Task: estimate the DFT (r2SCAN) result for Sr4Ag [Pm-3m].
Answer: ε1 at 633 nm -8.8 and optical dielectric constant (imaginary part, 633 nm) 6.1

Task: estimate the HSE06+D3(BJ) result for ordered Sn₂Se₂.₅S₀.₅ [P2/m, monoclinic].
Answer: formation energy per atom -0.45 eV atom⁻¹

Task: estimate the DFT (r2SCAN) result for Sc2Ga9Al [P4/mmm].
Answer: bandwidth of hyperbolic dispersion 0.00 eV and mean imaginary part of the interband dielectric function from 800 to 2500 nm 87

Q: What does DFT (r2SCAN) give for Sr₃P₄ [Fdd2, orthorhombic]?
A: The powder d_eff is 14.6 pm/V, the largest nonlinear optical coefficient d with fundamental and second harmonic polarised in the same direction is 25.4 pm/V and the Miller coefficient is 0.037 pm/V.

Q: What does DFT (r2SCAN) give for MgPtCm2O6 [P21/c]?
A: The energy above the convex hull is 0.0 meV atom⁻¹, the atomization energy per atom is 5.82 eV atom⁻¹, the D_calc is 11.11 g/cm³, the net magnetic moment is 0.00 μB per formula unit and the energy of formation including the spin-orbit interaction is -2.616 eV atom⁻¹.

Q: What does r2SCAN+rVV10 with HSE06 band edges give for substitutional N on the S site in WSeS [P3̄m1, trigonal]?
A: The acceptor ionization energy (0/−) is 0.32 eV and the Ec − ε(0/−) is 1.07 eV.

Q: What does r2SCAN+rVV10 give for P63mc MoN(11-20) on Pnna SnWO4(010) (remark: this method failed a lab check: work of separation)?
A: The work of separation is 2.07 J/m^2.

Task: estimate the r2SCAN+rVV10 result for CmAt₂ [R3m, rhombohedral].
Answer: dNN(Cm–At) 3.25 Å

Task: estimate the MACE-MPA-0 (machine-learned potential) result for Zn2SnTe3 [P-3m1].
Answer: bulk elastic modulus 45 GPa

Task: estimate the DFT (r2SCAN) result for Al₂GdSi₂ [P3̄m1, trigonal].
Answer: Gd 5d PDOS per atom integrated over occupied states 2.3, EF-referenced center of mass of the occupied Gd 5d partial DOS -2.99 eV, Gd 4f PDOS per atom integrated over occupied states 7.1, EF-referenced center of mass of the occupied Gd 4f partial DOS -5.80 eV, Al 3p PDOS per atom integrated over occupied states 1.9 and EF-referenced center of mass of the occupied Al 3p partial DOS -4.95 eV

Task: estimate the MACE-MPA-0 (machine-learned potential) result for Si₅CGe₄ [I4̄m2, tetragonal] (at 3 gigapascals).
Answer: min. optical phonon freq. at Γ (imag. as negative) 73.08 1/cm

Q: What does DFT (r2SCAN) give for a neutral As monovacancy in NiAs-type TiAs (in the arsenic-rich limit)?
A: The formation enthalpy is 4.06 eV.